Computed values

r2SCAN run on La3In (I4/mmm) finished: density of states at the Fermi energy = 1.29 per eV per atom
r2SCAN run on Rh4Zn (I4/m) finished: density of states at the Fermi energy = 0.91 per eV per atom
r2SCAN run on RbMnTc2O8 (P-3) finished: density of states at the Fermi energy = 0.46 per eV per atom
r2SCAN run on θ-CuGa2 (P4/mmm) finished: density of states at the Fermi energy = 0.23 per eV per atom
r2SCAN run on MoNi2Pt6 (C2/m) finished: density of states at the Fermi energy = 0.87 per eV per atom
r2SCAN run on Mg4Pd2In (P6_3/mmc) finished: density of states at the Fermi energy = 0.32 per eV per atom
r2SCAN run on TaPd9Zn2 (P4/mmm) finished: density of states at the Fermi energy = 0.66 per eV per atom
r2SCAN run on NiRhPt2 (P4/mmm) finished: density of states at the Fermi energy = 1.22 per eV per atom
r2SCAN run on LaAu2Al5 (Immm) finished: density of states at the Fermi energy = 0.32 per eV per atom
r2SCAN run on Y3ZnAl3Si2 (P-62m) finished: density of states at the Fermi energy = 0.38 per eV per atom
r2SCAN run on PuHSe (P-6m2) finished: density of states at the Fermi energy = 0.13 per eV per atom
r2SCAN run on CaCu4Ge2 (R-3m) finished: density of states at the Fermi energy = 0.27 per eV per atom